Computed values

compound  symmetry  functional  remark  result
BiAuO₂  P2₁/m, monoclinic  DFT (r2SCAN)  -  total magnetic moment 0.00 μB per formula unit
Hg₂OF₂  Cmcm, orthorhombic  DFT (r2SCAN)  -  net magnetic moment 0.00 μB per formula unit
Ca₁₁Si₉As₁₆  P1, triclinic  hybrid DFT (HSE06)  -  net moment 0.00 μB/formula unit
La₃CuCl₃  Pm3̄m, cubic  r2SCAN+rVV10  -  total spin moment 0.00 μB/formula unit
Y₂Mg₂Ru  I4/mmm, tetragonal  DFT (r2SCAN)  -  magnetic moment 0.00 μB/formula unit
NaLaCr2O4  P4/mmm  r2SCAN+U  -  total spin moment per formula unit 0.00 μB
Mg₂H₃(BH₄)  R3̄m, rhombohedral  DFT (r2SCAN)  -  net magnetic moment 0.00 μB/formula unit
UMgCoIr₅  P4/mmm, tetragonal  DFT-PBE  -  magnetic moment 1.67 μB/formula unit
Sr₂CoSbO₆  C2/m, monoclinic  r2SCAN+U+rVV10  -  total spin moment 0.00 μB/formula unit
Mg₄TeSe₃  Pmn2₁, orthorhombic  HSEsol  -  net magnetisation 0.00 μB per formula unit
LiBeB2N3  Cmcm  r2SCAN+rVV10  -  magnetic moment 0.00 μB per formula unit
VCr₂Mn  F4̄3m, cubic  WC  doubtful  magnetic moment 0.10 μB/formula unit
La₂O₂NF  P1̄, triclinic  DFT (r2SCAN)  -  net magnetic moment 0.00 μB/formula unit
ReFePt  P3m1, trigonal  HLE17  not the ground state  magnetic moment 2.38 μB per formula unit
ZnCl₂  P3̄m1, trigonal  HSE06+D3  -  net moment 0.00 μB/formula unit
Sr₂Rh₇P₆  P4̄2₁m, tetragonal  DFT (r2SCAN)  -  net magnetic moment 0.00 μB/formula unit
Rb2MoF6  P-3m1  DFT (r2SCAN)  -  magnetic moment 2.00 μB/formula unit
CsRb₅Mg₅Br₂Cl₁₄  Cmc2₁, orthorhombic  r2SCAN+rVV10  -  net magnetic moment 0.00 μB per formula unit
CuMoO3  P-1  r2SCAN+U  -  total spin moment 1.0 μB per formula unit
Zr₉Ga₂C₆  P3̄1m, trigonal  DFT (r2SCAN)  -  total spin moment 0.00 μB per formula unit
NdSiS₃  P2₁/c, monoclinic  hybrid DFT (HSE06)  4f moments left out  magnetic moment per formula unit 0.00 μB
Cr₂RuSe₄  P1̄, triclinic  DFT (r2SCAN)  -  total magnetic moment per formula unit 0.00 μB
Ni2PbO4  Fd-3m  DFT (r2SCAN)  another spin order may be lower  magnetic moment 4.00 μB per formula unit
Al₂Mo₃O₁₂  Ia3̄d, cubic  DFT (r2SCAN)  -  total spin moment 0.00 μB per formula unit
LaGd₂In  P4/mmm, tetragonal  PBEsol+SOC  not the ground state  net moment per formula unit 14.54 μB
Ba₃Ni₂Ge₄O₁₄  C2, monoclinic  PBE+U  another spin order may be lower  total spin moment 2.00 μB per formula unit
NbVSe₄  P6̄m2, hexagonal  DFT (r2SCAN)  -  net magnetic moment 1.93 μB/formula unit
Cs₂PtI₆  Fm3̄m, cubic  DFT (r2SCAN)  -  magnetic moment 0.00 μB per formula unit
Sr3ZrRhO7  I4mm  DFT (r2SCAN)  another spin order may be lower  net moment 1.15 μB/formula unit
V₃(BO₃)₂  Pnnm, orthorhombic  r2SCAN+U  -  net moment m per formula unit 0.00 Bohr magnetons
C14 NbMn₂  -  rVV10  in its own antiferromagnetic order  net magnetic moment 0.00 μB/formula unit
Ba₂Mg₅Pb₃  Ibam, orthorhombic  DFT (r2SCAN)  -  total spin moment 0.00 μB/formula unit